Calculated properties

Pm-3m ZrIr3(110) on Pna21 CdP2(100); r2SCAN+rVV10 (remark: this method failed a lab check: work of separation); separation work 2.87 J m⁻²
Ni(001) on Pb-ended PbTiO3(100) (tetragonal perovskite structure); r2SCAN+rVV10 (remark: this method failed a lab check: a work of adhesion's change between two substrates); ideal work of separation (W_sep) 1.26 J m⁻²; work of adhesion (capped at twice the metal surface energy) 1.26 J m⁻²; contact angle (CA) 125 °
AlGaN₂ (100) [wurtzite (11-20)]/CaF₂ (110) interface, lattice match 2; r2SCAN+rVV10; separation work 1.60 J m⁻²; shortest film–substrate distance 1.83 Å; interface dipole (ID) 2.69 eV
Pt(001) on ZrSiO4(100) (zircon structure); r2SCAN+rVV10 (remark: this method failed a lab check: a work of adhesion's change between two substrates); ideal work of separation (W_sep) 1.13 J m⁻²; work of adhesion (capped at twice the metal surface energy) 1.13 J m⁻²; contact angle (CA) 123 °